{"formula": "HoRbSe2", "sg": "R-3m", "xc": "r2SCAN+rVV10", "average phonon frequency of the Rb atoms [1/cm]": 83, "average phonon frequency of the Ho atoms [1/cm]": 102, "average phonon frequency of the Se atoms [1/cm]": 135}
{"formula": "cubic potassium hexafluoromanganate", "xc": "r2SCAN+U", "average phonon frequency of the K atoms [1/cm]": 115, "average phonon frequency of the Mn atoms [1/cm]": 386, "average phonon frequency of the F atoms [1/cm]": 302}
{"formula": "Er3PrS6", "sg": "P2_1/m", "xc": "r²SCAN", "average phonon frequency of the Pr atoms [1/cm]": 113, "average phonon frequency of the Er atoms [1/cm]": 106, "average phonon frequency of the S atoms [1/cm]": 237}
{"formula": "In2ZnTe3S", "sg": "P1", "xc": "r2SCAN+rVV10", "average phonon frequency of the Zn atoms [1/cm]": 135, "average phonon frequency of the In atoms [1/cm]": 118, "average phonon frequency of the Te atoms [1/cm]": 106, "average phonon frequency of the S atoms [1/cm]": 233}
{"formula": "CaBaLi2P2", "sg": "P-3m1", "xc": "r²SCAN", "average phonon frequency of the Li atoms [1/cm]": 334, "average phonon frequency of the Ba atoms [1/cm]": 80, "average phonon frequency of the Ca atoms [1/cm]": 165, "average phonon frequency of the P atoms [1/cm]": 201}
{"formula": "RuTaP", "sg": "Pnma", "xc": "r²SCAN", "average phonon frequency of the Ta atoms [1/cm]": 126, "average phonon frequency of the Ru atoms [1/cm]": 196, "average phonon frequency of the P atoms [1/cm]": 354}
{"formula": "MgSb2Se4", "sg": "C2/m", "xc": "r2SCAN+rVV10", "average phonon frequency of the Mg atoms [1/cm]": 211, "average phonon frequency of the Sb atoms [1/cm]": 108, "average phonon frequency of the Se atoms [1/cm]": 128}
{"formula": "Co16Zr6Ge7", "sg": "Fm-3m", "xc": "r²SCAN", "average phonon frequency of the Zr atoms [1/cm]": 161, "average phonon frequency of the Co atoms [1/cm]": 217, "average phonon frequency of the Ge atoms [1/cm]": 202}
{"formula": "CuPt3O8", "sg": "R-3m", "xc": "r2SCAN+rVV10", "average phonon frequency of the Cu atoms [1/cm]": 227, "average phonon frequency of the Pt atoms [1/cm]": 202, "average phonon frequency of the O atoms [1/cm]": 499}
{"formula": "InMnLa3S7", "sg": "P6_3", "xc": "r²SCAN", "average phonon frequency of the La atoms [1/cm]": 102, "average phonon frequency of the Mn atoms [1/cm]": 137, "average phonon frequency of the In atoms [1/cm]": 130, "average phonon frequency of the S atoms [1/cm]": 220}
{"formula": "zincblende cadmium sulphide", "xc": "r²SCAN", "average phonon frequency of the Cd atoms [1/cm]": 98, "average phonon frequency of the S atoms [1/cm]": 247}
{"formula": "barium hexafluoroantimonate", "sg": "P-1", "xc": "r2SCAN+rVV10", "average phonon frequency of the Ba atoms [1/cm]": 94, "average phonon frequency of the Sb atoms [1/cm]": 245, "average phonon frequency of the F atoms [1/cm]": 323}